crystal & symmetry & system & method & remark & result \\
\hline
SrBiFeTiO6 & Pc & - & r2SCAN+U & - & magnetization M 0.00 μB per atom \\
tetragonal Fe2 Ir3 & I4/mmm & (001) face & DFT-r2SCAN & - & electron work function 5.20 eV \\
tetragonal Ga2 Mg1 N4 Si1 & I-42m & electrons in the conduction band & r2SCAN+SOC & - & S at carrier concentration 1e+18 cm⁻³ and T = 600 K -420 μV/K; S at carrier concentration 1e+19 cm⁻³ and T = 600 K -228 μV/K; S at carrier concentration 1e+20 cm⁻³ and T = 600 K -79 μV/K \\
CuAlSnSe4 & I-4 & +1% biaxial strain in the (001) plane & DFT-r2SCAN & - & E_strain 0.804 meV/atom; half-trace of the in-plane stress tensor (compression negative) 0.502 GPa \\
hexagonal H2 I4 La1 Nd1 & P-6m2 & - & DFT-HSE06 & 4f levels left out & calculated direct band gap 3.85 eV; calculated SOC-corrected band gap 3.63 eV; calculated lowest direct bandgap including spin-orbit interaction 3.72 eV \\
tetragonal Eu1 La1 Te4 & P4mm & - & r2SCAN+rVV10 & - & Fermi-level density of states 0.72 per eV per atom \\
KAm(NH2)4 & C2/c & - & DFT-r2SCAN & - & energy above hull (E_hull) 8 meV/atom; cohesive energy (E_coh) 3.42 eV/atom; density ρ 3.54 g/cm^3; energy of formation including the spin-orbit interaction -0.507 eV/atom \\
orthorhombic Ni3 Sc1 Si2 & Pmmn & - & DFT-r2SCAN & - & average volume per atom 13.0 Å^3/atom \\
orthorhombic Ge2 Pd3 Pt1 & Ibam & - & DFT-r2SCAN & - & orbital-resolved DOS at EF for Pd 4d (eV⁻¹ per Pd atom) 0.14; orbital-resolved DOS at EF for Pt 5d (eV⁻¹ per Pt atom) 0.10; orbital-resolved DOS at EF for Ge 4s (eV⁻¹ per Ge atom) 0.057; orbital-resolved DOS at EF for Ge 4p (eV⁻¹ per Ge atom) 0.17 \\
monoclinic Br3 Cl4 Rb8 & C2/m & - & r2SCAN+rVV10 & - & electron population outside the atomic regions per formula unit 0.47 \\
orthorhombic Au2 Ga3 La3 & Cmcm & - & DFT-r2SCAN & - & NN Ga–Ga separation 2.52 Å; nearest-neighbour bond length d(Au–Ga) 2.66 Å; nearest-neighbour bond length d(La–Ga) 3.19 Å; nearest-neighbour bond length d(La–Au) 3.23 Å \\
Nb14WMo & Cmmm & - & DFT-r2SCAN & - & average Nb Bader charge 0.12 e; average W Bader charge -0.98 e; average Mo Bader charge -0.65 e \\
Pd3AgBe2 & P4/mmm & - & DFT-r2SCAN & - & magnetization M 0.00 μB per atom \\
orthorhombic Ag1 Cu1 S1 & Cmcm & electrons in the conduction band & r2SCAN+SOC & The undoped crystal's own electrons and holes change the coefficient by 10 μV/K or more up to 10¹⁹ per cm³ at 600 K and up to 10¹⁹ at 900 K, and the second set's often at heavier doping and lower temperature too. Those values hang on the gap, and on giving electrons and holes the same relaxation time. r2SCAN usually makes a gap too narrow. HSE06 gives these bands a gap of 1.03 eV & S at carrier concentration 1e+19 cm⁻³ and T = 900 K -228 μV/K; S at carrier concentration 1e+20 cm⁻³ and T = 900 K -310 μV/K; S at carrier concentration 1e+21 cm⁻³ and T = 900 K -133 μV/K \\
rhombohedral Cu1 P1 S1 Si1 & R3m & - & DFT-r2SCAN & - & formation energy -0.43 eV/atom \\
monoclinic Al1 Ga2 La1 & C2/m & - & DFT-r2SCAN & - & ρ × λ (worst axis) 61.1 ×10⁻¹⁶ Ω m² \\
orthorhombic Au5 Ba2 Ga5 & Amm2 & - & DFT-r2SCAN & - & plasma energy ħω_p 2.97 eV; rms electron group velocity at EF 5.16 ×10⁵ m/s; bulk resistivity × electron mean free path 31.9 ×10⁻¹⁶ Ω m²; ħω_p,min 2.66 eV; ωp,max 3.31 eV; product of resistivity and electron mean free path along the most favourable axis 26.4 ×10⁻¹⁶ Ω m² \\
orthorhombic Ba1 Ca2 & Immm & - & DFT-r2SCAN & - & bulk modulus 13 GPa \\
tetragonal ordered BeTe0.75Se0.25 & P-4m2 & - & r2SCAN shifted to the HSE06 gap & - & calculated onset–gap separation (E_onset − E_gap) 1.10 eV; absorption threshold for vertical transitions at α = 10 μm⁻¹ 4.63 eV; direct contribution to the absorption coefficient at 589 nm 0.00 per μm; theoretical maximum power conversion efficiency of a 0.5 μm thick solar cell from direct absorption 1.9 % \\
hexagonal Ga1 S1 & P-6m2 & at a temperature of 300 K & r2SCAN+rVV10 & - & frequency at which the normalised accumulated lattice thermal conductivity for 100 nm crystallites reaches 50% 85 cm-1; frequency at which the normalised accumulated lattice thermal conductivity for 100 nm crystallites reaches 90% 145 cm-1 \\
C15 EuPd2 & - & - & DFT-r2SCAN & - & electric field gradient Vzz at Eu 0.00 ×10²¹ V/m²; electric field gradient Vzz at Pd -12.1 ×10²¹ V/m²; Pd-site field-gradient asymmetry parameter 0.00; unsigned quadrupole coupling constant (QCC) of Pd 193 MHz; position of the highest-frequency peak in the palladium NQR spectrum 58.0 MHz \\
CuGe4 & P3121 & - & DFT-PBEsol & - & average volume per atom 17.4 Å^3/atom \\
orthorhombic ordered Sn0.25Si0.75 & Imm2 & -1.6% [001] uniaxial strain & optB88-vdW & - & calculated energy band gap 0.31 eV \\
RbKCoBr4 & P21/m & - & r2SCAN+U+rVV10 & - & Curie-Weiss temperature θCW -7.1 K \\
B-V2O5 & C2/c & - & DFT-r2SCAN & - & electron effective mass for density of states calculations 3.6 mₑ; NC (300 K) 1.7e+20 cm⁻³; energy separation to the next conduction band 0.19 eV; valence-band hole effective mass 2.3 mₑ; valence-band density-of-states effective mass 3.4 mₑ; NV (300 K) 1.6e+20 cm⁻³ \\
tetragonal Ni4 Rh1 & I4/mmm & - & DFT-r2SCAN & - & average Ni Bader charge 0.04 e; average Rh Bader charge -0.17 e \\
orthorhombic Ba1 Ga1 N1 & Cmcm & - & r2SCANh & - & average volume per atom 22.6 Å^3/atom \\
tetragonal As1 Mg1 Na1 & P4/nmm & p-type transport & HSE06+SOC & - & (S²σ/τ)_max at T = 300 K 17 ×10¹⁰ W/(m K² s); (S²σ/τ)_max at T = 600 K 41 ×10¹⁰ W/(m K² s); (S²σ/τ)_max at T = 900 K 60 ×10¹⁰ W/(m K² s) \\
C10H6N4O4 & Fmmm & at 1.5 GPa & HSE06+D3(BJ) & - & lowest q = 0 optical phonon frequency ν_opt (minus sign if imaginary) 91.00 cm-1 \\
monoclinic Br6 In1 K3 Rb2 & C2/m & - & r2SCAN+rVV10 & - & average volume per atom 36.7 Å^3/atom \\
monoclinic Ra1 S4 Sn3 & Pm & - & r2SCAN+rVV10 & - & valence-band separation Ev1 − Ev2 0.43 eV \\
monoclinic Ca2 Hf1 P2 Sb2 Zr1 & P2/m & - & DFT-HSE06 & - & formation energy -1.05 eV/atom \\